Computed values

YThAl6 (space group No. 187); r²SCAN; formation enthalpy -0.45 eV per atom
Au2In2PdSb (space group R3m); HSE; formation enthalpy -0.21 eV per atom
NbNiCuZn (space group No. 99); r²SCAN; formation enthalpy -0.12 eV per atom
Pu2MnH6 (space group No. 225); r²SCAN; formation enthalpy -0.46 eV per atom
Mg2ZnHg3O6 (space group No. 12); HSE (remark: doubtful: it includes the strain energy of another functional's geometry); formation enthalpy -1.29 eV per atom
Sn4NO (space group No. 109); GGA-PBEsol; formation enthalpy 0.03 eV per atom
β-Al2TiO5; MACE-MPA-0 (machine-learned potential); formation enthalpy -3.18 eV per atom [experiment: formation enthalpy -2625.5 kJ/mol (298 K)]
BaAg5 (space group P6/mmm); OFR2; formation enthalpy -0.16 eV per atom